According to SevenNet-0 (machine-learned potential), CdSnO₃ (cadmium metastannate) (R3c, rhombohedral) has a volume of the unit cell (hexagonal axes, Z = 6) of 390.7 Å³. At the DFT-r2SCAN level, Ir3Ge7-type molybdenum antimonide shows a volume of the unit cell (40 atoms) of 890.4 Å³. At the MACE-MPA-0 (machine-learned potential) level, BiTaSe4 (Cmmm) shows a volume of the unit cell (12 atoms) of 341.1 Å³ and a volume per atom of 28.43 Å³. At the LAK level, Cr3Si-type Mo₃Al shows a volume of the unit cell of 125.5 Å³ and a number of atoms in the cell of 8.